{"compound": "orthorhombic LaMg2Ni", "space_group": "Cmcm", "method": "r²SCAN", "plasma frequency [eV]": 3.2, "Fermi velocity vF (rms) [×10⁶ m/s]": 0.36, "logarithmic average phonon frequency ω_log [meV]": 10, "Allen–Dynes root-mean-square phonon frequency ω2 [meV]": 14, "electron-phonon coupling constant λ times mean square phonon energy [meV²]": 110, "median phonon energy weighted by α²F(ω)/ω [meV]": 9.4}
{"compound": "Gd2AuAl6Si4", "space_group": "R-3m", "method": "r²SCAN", "Gd 5d partial density of states at the Fermi level per eV per Gd atom": 0.59, "Gd 4f partial density of states at the Fermi level per eV per Gd atom": 0.044, "Au 5d partial density of states at the Fermi level per eV per Au atom": 0.026, "Al 3p partial density of states at the Fermi level per eV per Al atom": 0.13, "Si 3p partial density of states at the Fermi level per eV per Si atom": 0.12}
{"compound": "tetragonal Pd2PtAg9", "space_group": "P4/mmm", "method": "r²SCAN", "unscreened free-electron (Drude) plasma energy [eV]": 6.95, "plasmonic figure of merit −ε′/ε″ at 633 nm": 0.82, "solar absorptance at zero transmittance [%]": 31, "daylight transmission at 10 nm thickness [%]": 38, "bandwidth of hyperbolic dispersion [eV]": 0.00, "mean ε2 over 800–2500 nm (interband only, no Drude term)": 11}
{"compound": "triclinic SrSiO3 (strontium metasilicate)", "space_group": "P-1", "system": "F substitutional on O (F(O)), 2i site at (0.13, 0.6, 0.06)", "method": "HSE06", "E(1+/1−) - E_VBM [eV]": 5.07, "E_CBM - E(1+/1−) [eV]": 1.12}
{"compound": "Ta3Pt electrode on a-ZrO2", "method": "r²SCAN with HSE06 band edges", "remark": "a learned potential made the glass; doubtful", "hole Schottky barrier [eV]": 4.002}
{"compound": "orthorhombic Y4CuTe", "space_group": "Pnma", "method": "r²SCAN", "E_form [eV atom⁻¹]": -0.58}
{"compound": "Na2PoO2(OH)4", "space_group": "C2/c", "method": "r²SCAN+rVV10", "minimum O–H interatomic distance [Å]": 0.99, "minimum Po–O interatomic distance [Å]": 1.98, "minimum Na–O interatomic distance [Å]": 2.36}
{"compound": "monoclinic C5H12ClNO2", "space_group": "P21", "method": "r²SCAN+rVV10", "me* (2° from [100]) [m₀]": 2.5, "electron effective mass along [010] [m₀]": 18, "electron effective mass in a direction tilted 2 degrees from the perpendicular to the ab plane [m₀]": 30}
{"compound": "trigonal LiScVCl6", "space_group": "P-31c", "method": "HSE06", "calculated minimum direct band gap [eV]": 3.40}
{"compound": "monoclinic Sr2Ir3Al9", "space_group": "C2/c", "method": "r²SCAN", "electronic density of states at the Fermi level N(EF) [per eV per atom]": 0.35}
{"compound": "As2Te5", "space_group": "C2/m", "system": "electrons", "method": "r²SCAN + SOC", "remark": "The undoped crystal's own electrons and holes change the coefficient by 10 μV/K or more up to 10²⁰ per cm³ at 300 K, up to 10²⁰ at 600 K and up to 10²⁰ at 900 K, and the second set's often at heavier doping and lower temperature too. Those values, of which some even have their sign reversed, hang on the overlap, and on giving electrons and holes the same relaxation time. r2SCAN can close a real gap. HSE06 gives these bands no gap", "absolute Seebeck coefficient S(T = 300 K) at doping level N = 1e+18 cm⁻³ [μV K⁻¹]": 13, "absolute Seebeck coefficient S(T = 300 K) at doping level N = 1e+19 cm⁻³ [μV K⁻¹]": 4, "absolute Seebeck coefficient S(T = 300 K) at doping level N = 1e+20 cm⁻³ [μV K⁻¹]": -66, "absolute Seebeck coefficient S(T = 300 K) at doping level N = 1e+21 cm⁻³ [μV K⁻¹]": -29}
{"compound": "tetragonal Ca4LaTe5", "space_group": "I4/m", "method": "r²SCAN", "compression modulus [GPa]": 43}